Simulation summary

r2SCAN+rVV10 predicts that BaF12P2 [P1] has an in-plane electron mass of 0.66 m_e, an electron DOS effective mass of 0.73 m_e, a conduction band effective density of states Nc at room temperature of 1.6e+19 per cm³, an energy separation between the two lowest conduction bands of 1.18 eV, an effective mass (holes) of 48 m_e and a mh* (DOS) of 31 m_e.
r2SCAN+rVV10 gives AlOSTl [Pca21] an in-plane electron mass of 0.41 m_e, an electron DOS effective mass of 1.8 m_e, a conduction band effective density of states Nc at room temperature of 5.9e+19 per cm³, an energy separation between the two lowest conduction bands of 0.74 eV, an effective mass (holes) of 0.96 m_e and an effective mass of holes within the layers of 0.65 m_e.
r2SCAN+rVV10 predicts that Ni2P2S3Se3 [P1] has an in-plane electron mass of 2.4 m_e, an electron DOS effective mass of 3.6 m_e, a conduction band effective density of states Nc at room temperature of 1.7e+20 per cm³, an energy separation to the next conduction band of the same spin of 0.01 eV, an effective mass (holes) of 2.8 m_e and an effective mass of holes within the layers of 3.2 m_e.
r2SCAN+rVV10 gives BrPuTe [Cmcm] an in-plane electron mass of 4.0 m_e, an electron DOS effective mass of 9.6 m_e, a conduction band effective density of states Nc at room temperature of 7.5e+20 per cm³, an energy separation to the next conduction band of the same spin of 0.00 eV, an effective mass (holes) of 0.74 m_e and an effective mass of holes within the layers of 0.49 m_e.